With r²SCAN, we obtain for CrN (I41md) an energy above hull of 360 meV/atom, a cohesive energy of 4.64 eV/atom, a states at Fermi level of 0.23 per eV per atom, an unenhanced Sommerfeld coefficient of 1.08 mJ/(mol K²) and a density of 6.64 g/cm³. When CrN (fcc, Fm-3m) is measured, the density is 6.12 g/cm³. When CrN (rock-salt, Fm-3m) is measured, the cohesive energy is 5.15 eV per atom.